DFT results

C6H6FNO (P21) / HSE06+D3(BJ) / unit cell volume (Z = 2) 315.0 Å³
Tl2CsCl6 (F-43m) / DFT (r2SCAN) / unit cell volume 1074 Å³ / number of formula units Z 4 / volume per atom 29.83 Å³
InNa3 (Fm-3m) / PET-OMat-S (machine-learned potential) / unit-cell volume (Z = 4) 483.1 Å³
GeSb4Se4 (P-3m1) / r2SCAN+rVV10 / unit-cell volume (9 atoms) 248.5 Å³ / volume per atom 27.61 Å³
Pb2ZrRuO6 (R3m) / DFT-PBE / volume of the unit cell (hexagonal axes) 410.9 Å³ / number of formula units Z 3 / volume per atom 13.70 Å³
antiferroelectric orthorhombic HfPbO3 / DFT-PBEsol / unit cell volume (40 atoms) 556.8 Å³ / volume per atom 13.92 Å³
Pt2HfTiSe8 (P2/m) / r2SCAN+D3(BJ) / unit cell volume 274.3 Å³ / number of atoms in the cell 12 / volume per atom 22.85 Å³
Bi2SnZn (R3m) / PET-MAD-S 1.6 (machine-learned potential) / volume of the unit cell (hexagonal axes, Z = 3) 416.0 Å³